Simulation summary

harmonic phonons (r2SCAN+U, with PBEsol+U's Born charges) predicts that Sr₇Mn₄O₁₃ (#14) has a lowest q = 0 optical phonon wavenumber at the r2SCAN+U level (negative for an unstable mode) of 73 1/cm, an average phonon frequency (r2SCAN+U) of 296 1/cm, a r2SCAN+U ZPE of 55.1 meV per atom, a maximum phonon frequency ω_max calculated with r²SCAN+U of 763 1/cm and a r2SCAN+U lattice heat capacity per unit volume at 298 K in the harmonic approximation of 2.418 MJ/(m³·K).